First-principles data

Q: What does r2SCAN with HSE06 band edges give for the C(Ge) defect in ordered Ge0.3125Si0.6875 [No. 1] (1a site (0, 0, 0), most favorable growth conditions for the defect)?
A: The defect formation energy at the valence band maximum (q = 0) is 2.29 eV.

Q: What does DFT-r2SCAN give for a neutral Fe vacancy in W2Fe5SiB2 [P4/mbm] (site 2c at 0 0.5 0.5, Fe-rich)?
A: The unrelaxed defect formation energy is 1.75 eV and the ΔM_tot is 0.2 μ_B.